Computed values

r²SCAN+rVV10 gives amorphous Si68Ca25Zr7 oxynitride with 5% N (remark: a learned potential made the glass; this method failed its lab check; its conductivities tend to be low) an Allen-Feldman thermal conductivity at 100 K of 0.423 W m-1 K-1, an Allen-Feldman thermal conductivity at 150 K of 0.573 W m-1 K-1, an Allen-Feldman thermal conductivity at 200 K of 0.673 W m-1 K-1, an Allen-Feldman thermal conductivity at 250 K of 0.743 W m-1 K-1, an Allen-Feldman thermal conductivity at 400 K of 0.866 W m-1 K-1 and an Allen-Feldman thermal conductivity at 500 K of 0.911 W m-1 K-1.
Experimentally, Y2WO6 (P21/m) has a density of 6630 kg/m³. r²SCAN gives monoclinic Y$_2$WO$_6$ a calculated density of 6.79 g/cc, a formation energy ΔE$_{cp}$ relative to the most competing phases of -52 meV atom⁻¹ and a cohesive energy of the solid of 7.02 eV/atom.
r²SCAN+rVV10 predicts that Fr2PuO2Cl4 in C2/m has an E_above_hull of 0.0 meV atom⁻¹, a calculated density of 5.40 g/cc and a formation energy per atom including spin-orbit coupling of -2.383 eV/atom.
r²SCAN+U gives Ag$_5$Cu$_3$(PO$_4$)$_4$ in C2/c, no. 15 a calculated minimum direct band gap of 0.24 eV.
r²SCAN predicts that VGe2I6 in C2/m has a largest atomic spin magnetic moment of 2.648 Bohr magnetons.
PET-OMat-S (machine-learned potential) gives ScPdCu$_3$Ni in R3m, no. 160 ((0001) biaxial strain, ε = +0.5%) a strain energy of 0.463 meV atom⁻¹ and an average in-plane stress (tensile positive) of 1.104 GPa.
r²SCAN gives TiCoRhCu in Pmmm, no. 47 an unscreened intraband plasma energy of 3.75 eV, a minimum Drude plasma frequency over polarization directions of 2.91 eV, an energy of the lowest-lying plasmon of 11.45 eV, a fraction of incident sunlight absorbed by an opaque specimen of 38 %, a daylight transmittance of a 10 nm film of 8 % and an energy width ΔE of the hyperbolic window of 0.00 eV.
r²SCAN gives Sr$_5$CoP$_4$ in Pnma, no. 62 an enthalpy of formation of -1.1 eV/atom.
r²SCAN gives MgIr$_2$Cu in C2/m, no. 12 an ε$_2$^inter(0.5 eV) of 40, an ε$_2$^inter(0.75 eV) of 33, an ε$_2$^inter(1 eV) of 35, an ε$_2$^inter(1.25 eV) of 31, an ε$_2$^inter(1.5 eV) of 30 and an ε$_2$^inter(2 eV) of 26.
r²SCAN+U predicts that Ba3CeNi2O8 in P-3m1 has an in-plane electron effective mass m*$_{ab}$ of 3.5 m0 and an electron effective mass along the c axis of 13 m0.
r²SCAN predicts that Hf$_2$MoIr in Fm$\bar{3}$m, no. 225 has a Hf 5d projected DOS at the Fermi level (states/eV per Hf atom) of 0.37, a Mo 4d projected DOS at the Fermi level (states/eV per Mo atom) of 1.62 and an Ir 5d projected DOS at the Fermi level (states/eV per Ir atom) of 0.58.
r²SCAN gives Zr$_2$PtN in Cmcm, no. 63 an ε$_2$^inter(0.5 eV) of 60, an ε$_2$^inter(0.75 eV) of 35, an ε$_2$^inter(1 eV) of 22, an ε$_2$^inter(1.25 eV) of 22, an ε$_2$^inter(1.5 eV) of 21 and an ε$_2$^inter(2 eV) of 18.
r²SCAN predicts that Ba$_2$Ir$_3$PdSb$_4$ in P$\bar{4}$m2, no. 115 has an ε$_2$^inter(0.5 eV) of 52, an ε$_2$^inter(0.75 eV) of 50, an ε$_2$^inter(1 eV) of 32, an ε$_2$^inter(1.25 eV) of 24, an ε$_2$^inter(1.5 eV) of 16 and an ε$_2$^inter(2 eV) of 8.2.
r²SCAN predicts that MoIr$_2$Si$_3$ in Pmc2$_1$, no. 26 has a calculated energy gap of 0.0 eV.
r²SCAN predicts that Hf$_2$AuIn in P4/mmm, no. 123 has an unscreened intraband plasma energy of 4.77 eV, a minimum Drude plasma frequency over polarization directions of 4.07 eV, an energy of the lowest-lying plasmon of 13.31 eV, a plasmonic figure of merit −ε′/ε″ at 633 nm of 0.32, a fraction of incident sunlight absorbed by an opaque specimen of 42 % and a daylight transmittance of a 10 nm film of 35 %.
r²SCAN predicts that GdB$_{12}$ in Fm$\bar{3}$m, no. 225 has a L* (CIELAB colour) of 65, a color coordinate a* of -1, a colour coordinate b* of -9 and a C*$_{ab}$ of 9.
r²SCAN+rVV10 predicts that P-3m1 Co2AlSi2(01-11) on Fm-3m CrN(100) has a smallest cross-interface atomic separation of 1.81 Å and an interfacial dipole of 1.11 eV.
r²SCAN predicts that LiCaTlPb in F-43m has a calculated band gap including spin-orbit coupling of 0.00 eV.
r²SCAN+rVV10 gives C$_{18}$N$_2$S$_2$Br$_2$F$_{10}$ in P2$_1$/c, no. 14 a S quadrupolar coupling magnitude of 27.5 MHz, a highest ν$_{NQR}$(S) of 14.5 MHz, a main component V$_{zz}$ of the EFG tensor at Br of 82.7 ×10²¹ V/m², a Br quadrupolar asymmetry parameter η$_Q$ of 0.09, a Br quadrupolar coupling magnitude of 617 MHz and a highest ν$_{NQR}$(Br) of 309 MHz.
r²SCAN gives NbNiRhCu in I-4m2 a real permittivity ε′ at 633 nm of 6.9 and an ε$_2$ at 633 nm of 30.
r²SCAN+rVV10 gives Cs$_2$Pd$_2$Au in R$\bar{3}$m, no. 166 a spontaneous magnetization of 0.015 T and a P(E$_F$) of 16 %.
GGA-PBEsol predicts that chalcopyrite AgGaSe2 in I-42d (at 6 GPa) has a lowest zone-centre optic mode frequency (negative when imaginary) of -27.74 1/cm.
rVV10 gives P$_2$Se in P2$_1$/m, no. 11 a G$_H$ of 23.13 GPa, a Hill Young's modulus E$_H$ of 54.51 GPa and a VRH Poisson's ratio of 0.178.
TM gives Ga$_4$NP$_2$Sb in P3m1, no. 156 (+2% strain along [1$\bar{1}$00], no Poisson relaxation) an electronic density of states near the Fermi level (within about 0.2 eV) of 0.106 states/eV per atom.